Computed values

Q: What does r²SCAN+rVV10 with HSE06 band edges give for a F(S) center in Rb2Hg3S4 in Ibam, orthorhombic?
A: The zero phonon line (electron capture at charge 0) is 1.49 eV, the relaxation energy (electron capture at charge 0) is 0.74 eV, the mean phonon energy (electron capture at charge 0) is 23 meV, the lower bound on the Huang Rhys factor (electron capture at charge 0) is 32.5, the classical barrier to nonradiative capture (electron capture at charge 0) is 0.19 eV and the emission peak if radiative (electron capture at charge 0) is 0.76 eV.

Task: estimate the r²SCAN result for Ag2Au3In2 in C2/m, monoclinic.
Answer: states at the Fermi level per eV per atom of its element (Ag 4d) 0.049, states at the Fermi level per eV per atom of its element (Au 5d) 0.080, states at the Fermi level per eV per atom of its element (In 5s) 0.15 and states at the Fermi level per eV per atom of its element (In 5p) 0.38

Task: estimate the CHGNet 0.3.0+D3(BJ) (machine-learned potential) result for C7H7Cl2CuN7 in P-1, triclinic (pressure: 3 GPa) (remark: without LO-TO splitting).
Answer: top optical phonon 3011 cm-1

Task: estimate the r²SCAN+rVV10 result for hexagonal Pd2Ge (11-21) covered by cubic Au (111).
Answer: work of separation 2.20 J/m², shortest distance across 2.57 Å and contact potential 0.41 eV

Task: estimate the r²SCAN result for a vacancy of O next to a vacancy of Sn in alpha-SnO in P4/nmm.
Answer: binding energy (positive if they attract) (v_O(+2) + v_Sn(-2) → v_O–v_Sn(0)) 1.43 eV

Task: estimate the PBEsol result for Sn2Ge3SiN8 in R3m, rhombohedral (under uniaxial strain of +1.5% in the [0001] direction) (remark: doubtful: two programs disagree under PBEsol).
Answer: lattice thermal conductivity along the c axis at 300 K 10.46 W/(m K)

Task: estimate the PBEsol result for a Na(Cr) center in chromium gallium carbide MAX phase (1 out of 16) (remark: doubtful: the cells may be in different spin or electronic states, so their differences needn't come from the stated change).
Answer: substitution energy 2.68 eV

Q: What does HSE06 give for Sc on Hf's site next to Ti on Hf's site in HfZrO4 in Pc (an ordered alloy) (remark: the host may rearrange around Sc_Hf–Ti_Hf(+1))?
A: The binding energy (positive if they attract) (Sc_Hf(0) + Ti_Hf(+1) → Sc_Hf–Ti_Hf(+1)) is 0.09 eV.